Simulation summary

formula & symmetry & theory & result \\
\hline
rhombohedral SnPbSTe & R3m & MACE-MPA-0 (machine-learned potential) & unit cell volume (hexagonal axes, 12 atoms) 367.0 Å³ \\
trigonal Zr3HfSTe7 & P3m1 & r2SCAN+D3(BJ) & unit cell volume 357.1 Å³; number of atoms in the cell 12 \\
monoclinic Hf2PtSr3O9 & P2_1/c & hybrid DFT (HSE06) & unit cell volume 787.8 Å³; number of atoms in the cell 60; volume per atom 13.13 Å³ \\
rhombohedral YSr3Si8 & R32 & SevenNet-0 (machine-learned potential) & unit cell volume (hexagonal axes) 814.1 Å³; number of formula units Z 3; volume per atom 22.61 Å³ \\
orthorhombic NiPtCo2Fe2 & Amm2 & PET-OMat-S (machine-learned potential) & unit cell volume (Z = 2) 144.5 Å³; volume per atom 12.04 Å³ \\
SnIrSe & P21/c & DFT (r2SCAN) & unit cell volume 244.6 Å³; number of formula units Z 4 \\
orthorhombic PbMg2N & Cmcm & DFT (r2SCAN) & unit cell volume 296.3 Å³; number of atoms in the cell 16; volume per atom 18.52 Å³ \\
cubic GaCu4Zr & F-43m & hybrid DFT (HSE06) & unit cell volume 337.2 Å³; number of formula units Z 4 \\
orthorhombic AuNiY2Mg & Cmmm & revPBE & unit cell volume (Z = 4) 450.4 Å³ \\
monoclinic HfGaRbSe3 & P2_1/m & r2SCAN+rVV10 & unit cell volume (Z = 2) 335.3 Å³ \\
orthorhombic ZnCu2SiTe4 & Amm2 & r2SCAN+rVV10 & unit cell volume 421.3 Å³; number of atoms in the cell 16 \\
rhombohedral NbZrCSi & R3m & DFT (r2SCAN) & unit cell volume (hexagonal axes) 181.3 Å³; number of atoms in the cell 12 \\
orthorhombic CuAsSe2 & Pnma & r2SCAN+rVV10 & unit cell volume 347.8 Å³; number of atoms in the cell 16 \\
cubic RhSr2 & Fm-3m & PET-OMat-S (machine-learned potential) & unit cell volume 395.8 Å³; number of atoms in the cell 12 \\
orthorhombic Rh2IrW & Cmcm & hybrid DFT (HSE06) & unit cell volume (Z = 4) 223.4 Å³ \\
Sr2CuO2F2 & I4/mmm & MACE-MPA-0 (machine-learned potential) & unit cell volume 208.8 Å³; number of formula units Z 2 \\
monoclinic Mo3Nb2 & C2/m & PET-OMat-S (machine-learned potential) & unit cell volume (10 atoms) 167.0 Å³; volume per atom 16.70 Å³ \\
orthorhombic Sn8AuNiSb10 & Cmmm & hybrid DFT (HSE06) & unit cell volume 1080 Å³; number of atoms in the cell 40 \\
Ni4GeB & Pnma & DFT (r2SCAN) & unit cell volume (24 atoms) 244.6 Å³ \\
ZnSnN2 & Pmc21 & DFT (r2SCAN) & unit cell volume (Z = 2) 107.5 Å³ \\
Li2MgSiO4 & P21/c & DFT (r2SCAN) & unit cell volume 333.4 Å³; number of atoms in the cell 32 \\
LaMg11In & C2/m & DFT (r2SCAN) & unit cell volume 623.0 Å³; number of atoms in the cell 26 \\
AlIn2Sb3 & Imm2 & DFT (r2SCAN) & unit cell volume (48 atoms) 1286 Å³ \\
orthorhombic Co5Si & Amm2 & MACE-MPA-0 (machine-learned potential) & unit cell volume (12 atoms) 128.6 Å³ \\
monoclinic La6Sb2Bi3As & C2 & hybrid DFT (HSE06) & unit cell volume (24 atoms) 833.1 Å³ \\
monoclinic KAsF4 & C2 & PBEsol+D3(BJ) & unit cell volume 191.5 Å³; number of formula units Z 2 \\
Ba7Al13 & P-3m1 & DFT (r2SCAN) & unit cell volume (20 atoms) 545.6 Å³; volume per atom 27.28 Å³ \\
PbTi2SnSe6 & P4/mmm & DFT (PBE) & unit cell volume 250.3 Å³; number of formula units Z 1; volume per atom 25.03 Å³ \\
Hg4SiGe3 & R3m & PET-OMat-S (machine-learned potential) & unit cell volume (hexagonal axes) 666.7 Å³; number of formula units Z 3; volume per atom 27.78 Å³ \\
Ag4BrCl3 & Pm-3m & r2SCAN+rVV10 & unit cell volume 172.2 Å³; number of formula units Z 1 \\
orthorhombic GaLiO2 & Cmmm & DFT (PBE) & unit cell volume (16 atoms) 185.3 Å³ \\
orthorhombic PbCsIBr2 & Cmc2_1 & AM05 & unit cell volume (Z = 4) 835.3 Å³ \\